Calculated properties

rMS-RPBEl gives CaCu2SiSe3Te [Cm, monoclinic] (Cm-type order, 44% pairs of dissimilar atoms) (remark: doubtful: it includes the strain energy of another functional's geometry) an energy relative to the Cm ordering with 54% unlike pairs of 6.584 meV atom⁻¹.